1. TlNpMoO6 (P-31c): r2SCAN meta-GGA Nv at 300 K 7e+20 per cm³, E(VB) − E(VB−1) in the spin channel of the valence-band maximum 0.00 eV, depth of the opposite-spin valence-band top below the VBM 0.82 eV
2. Ba3Au4Bi4 (Immm): r²SCAN+rVV10 Au–Bi nearest-neighbor distance 2.78 Å, Ba–Au nearest-neighbor distance 3.57 Å
3. Zn2Si2SbAs3 (C2), P on Si's site: r²SCAN with HSE06 band edges E_ZPL (hole capture, initial charge 0) 0.98 eV, Franck-Condon shift dFC for capture of a hole by a center of charge 0 0.20 eV, average vibrational quantum for hole capture by a center of charge 0 23 meV, lower-bound Huang-Rhys factor for capture of a hole by the defect with charge 0 8.7, classical NMP hole-capture barrier (initial charge state 0) 0.79 eV, emission maximum assuming radiative hole capture by a center of charge 0 0.79 eV
4. La3AgO (Cmcm): r2SCAN meta-GGA mean free path above which phonons carry half of the heat at 300 K (Boltzmann transport, r²SCAN) 13.9 nm, 4-phonon to total scattering rate ratio for heat-carrying modes (phonon BTE, r2SCAN, 300 K) 7.2 %, lattice thermal conductivity enhancement on isotopic purification at 300 K (r2SCAN) 0.07 %
5. V5O9 (P1): HSE06 hybrid DFT calculated min. direct gap 1.44 eV; vs expt.: V5O9 (P-1): band gap 0.2 eV
6. LiIn2PaS6 (R3): r2SCAN meta-GGA hole effective mass in the ab plane 2.0 m_0, hole mass parallel to the c-axis 2.8 m_0
7. WAlGe (I4mm): r2SCAN meta-GGA n(Ge 4p) per atom summed over filled states 2.8, occupied Ge 4p band center relative to the Fermi level -3.80 eV
8. YAlH6 (R-3m), He_i defect: r2SCAN meta-GGA interstitial helium binding energy -1.74 eV, relaxation volume of one He interstitial 10.8 Å^3, change in total magnetic moment of the cell on adding one He atom 0.00 μ_B